Hg1 Mg1 S2 (space group P-4m2, No. 115) | DFT (r2SCAN) | mean phonon frequency ⟨ω⟩ for Mg atoms: 254 cm^-1 | mean phonon frequency ⟨ω⟩ for Hg atoms: 56 cm^-1 | mean phonon frequency ⟨ω⟩ for S atoms: 238 cm^-1
Al3 Co1 O6 (space group Ia-3, No. 206) | DFT (r2SCAN) | heat of formation: -2.76 eV atom⁻¹
Cu1 Hf1 In1 S4 (space group Imma, No. 74), Hf-on-In antisite defect | r2SCAN with HSE06 band edges (remark: further charges may be stable) | (+/0) CTL above the VBM: 1.29 eV | (+/0) CTL below the CBM: 0.01 eV
KTl2F8 (space group C2/m) | DFT (r2SCAN) | effective valence band density of states (300 K): 2.5e+20 cm^-3 | energy separation to the next valence band of the same spin: 0.05 eV | energy separation between the spin-up and spin-down valence-band maxima: 0.04 eV
Bi1 Pa3 S8 (space group R-3m, No. 166) | r2SCAN+rVV10 | volume: 30.6 Å^3/atom
Pd1 Sb1 Zr1 (space group Pnma, No. 62) | DFT (LDA) | N(E) within ~0.4 eV of EF: 0.501 states/eV per atom
CaZnGa (space group C2/m) | DFT (r2SCAN) (remark: metallic, and in good metals electrons carry most of the heat) | Pugh ratio (K/G): 1.35 | vl: 4.83 km s⁻¹ | shear-wave speed cs: 2.95 km s⁻¹ | average acoustic velocity: 3.25 km s⁻¹ | TD: 353 K | minimum lattice contribution to the thermal conductivity: 0.79 W/m-K
Cu2HgSnTe4 (space group I-42m), (112) surface | DFT (r2SCAN) | surface energy per unit area: 0.33 J/m2
Na2UF8 (space group I4/mmm), F vacancy | r2SCAN with HSE06 band edges | (+/0) CTL above the VBM: 3.19 eV | (+/0) CTL below the CBM: 1.47 eV
Bi2 Mg1 (space group Cmcm, No. 63) | r2SCAN+rVV10 | imaginary part of the interband dielectric function at 3 eV: 17 | imaginary part of the interband dielectric function at 5 eV: 7.3
Co2 La8 Ru1 (space group C2/m, No. 12) | DFT (r2SCAN) | real dielectric function ε1(633 nm): -6.2 | dielectric loss factor ε″ at 633 nm wavelength: 21
(2 1 0)-oriented Mg6 O8 Si1 surface (space group Fm-3m, No. 225) | DFT (r2SCAN) | surface energy per unit area: 1.70 J/m2
As4 Be1 Cd1 Sn2 (space group I-4, No. 82) | HSE06 with spin–orbit coupling | intrinsic Seebeck coefficient along the a axis at 600 K: -411 μV K⁻¹ | intrinsic Seebeck coefficient along the a axis at 900 K: -265 μV K⁻¹ | Seebeck coefficient along c at zero doping and T = 600 K: -351 μV K⁻¹ | Seebeck coefficient along c at zero doping and T = 900 K: -141 μV K⁻¹
As3 Fe2 Se1 (space group Pm, No. 6) | DFT (r2SCAN) | volume: 15.7 Å^3/atom
Hf(CN2)2 (space group Pbcn) | DFT (r2SCAN) | NN C–N separation: 1.19 Å | NN Hf–N separation: 2.09 Å
Ba2 Ga1 Zn3 (space group Cm, No. 8) | DFT (r2SCAN) | imaginary part of the interband dielectric function at 3 eV: 11 | imaginary part of the interband dielectric function at 5 eV: 4.3
SnSi6C7 (space group I-4m2) | rev-vdW-DF2 (remark: doubtful) | hole effective mass (harmonic mean over directions): 0.640 mₑ
Sc3ZnN (space group Imma), neutral N vacancy, 30-atom cell, from the pure elements | N12 (remark: doubtful: it includes the strain energy of another functional's geometry) | formation energy E_f: 4.09 eV
Rb2Np3O8(TeO3)2 (space group P-1) | r2SCAN+U | NN Np–O separation: 1.78 Å | NN Te–O separation: 1.87 Å | NN Rb–O separation: 2.88 Å
Ge1 Mg1 Sr1 (space group Pnma, No. 62), La at the Sr position | r2SCAN with HSE06 band edges (remark: further charges may be stable) | (+/0) CTL above the VBM: 0.39 eV | (+/0) CTL below the CBM: 0.01 eV
Al1 Sb1 Se3 (space group C2/m, No. 12), at the lattice parameters of AlAsSe3 | r2SCAN+D3(BJ) | lowest ω_opt(Γ) (< 0 if imaginary): 40.01 cm^-1
In1 Pd2 Sb1 Ti2 (space group I-42d, No. 122) | DFT (r2SCAN) (remark: without LO-TO splitting) | highest optical phonon frequency at Γ: 242 cm^-1
Ag5 Zr1 (space group Cmmm, No. 65) | hybrid DFT (HSE06) | lowest ω_opt(Γ) (< 0 if imaginary): 78.36 cm^-1
Ag3NO3Se (space group R3c), +1.5% uniaxial strain along [1-100], other dimensions held | DFT-PBEsol | strain-induced change in total energy: 0.533 meV/atom | stress along the uniaxial loading direction (positive for tension): 1.072 GPa
Ir3 Ni4 W1 (space group I4/mmm, No. 139) | MACE-MPA-0 (machine-learned potential) | single-crystal elastic constant C44: 151.5 GPa | Voigt-Reuss-Hill Poisson ratio ν_VRH: 0.318 | isotropic aggregate VP: 5.183 km s⁻¹ | transverse wave speed cT in a polycrystalline solid: 2.678 km s⁻¹ | ΘD (elastic): 379.7 K
B1 Cu1 S1 Se1 (space group I212121, No. 24) | DFT (r2SCAN) | elastic tensor component C11: 159 GPa | elastic tensor component C12: 78.1 GPa | elastic tensor component C13: 81.2 GPa | elastic tensor component C22: 171 GPa | elastic tensor component C23: 87.2 GPa | elastic tensor component C33: 157 GPa
Al3 Ge2 O14 Sb1 Sr3 (space group P321, No. 150), W at the Sb position | r2SCAN with HSE06 band edges | spectral width of the emission at T = 300 K (h⁺ capture, initial q = 0): 0.77 eV
L10 NiCu | DFT (r2SCAN) | average linear thermal expansion coefficient at 100 K: 7.6 ppm/K | average linear thermal expansion coefficient at 200 K: 11.8 ppm/K | average linear thermal expansion coefficient at 300 K: 13.0 ppm/K | average linear thermal expansion coefficient at 400 K: 13.5 ppm/K | average linear thermal expansion coefficient at 500 K: 13.8 ppm/K | average linear thermal expansion coefficient at 700 K: 14.2 ppm/K
Mg1 Se3 Y2 (space group I4/mmm, No. 139) | DFT (r2SCAN) | theoretical band-gap energy: 0.00 eV
Pd5 Sb1 Ti1 (space group P4/mmm, No. 123) | DFT (r2SCAN) | N(EF): 0.35 per eV per atom
Ca5Al2Si2N8 (space group Pbcn) | DFT (r2SCAN) | εs: 16.2
NiV2O6·4H2O (space group C2/c, No. 15) | r2SCAN+U | density of states effective mass for electrons: 10 mₑ | effective DOS Nc (T = 300 K): 8.1e+20 cm^-3 | energy separation to the next conduction band of the same spin: 0.01 eV | mh* (DOS): 18 mₑ | effective valence band density of states (300 K): 2e+21 cm^-3 | energy separation to the next valence band of the same spin: 0.23 eV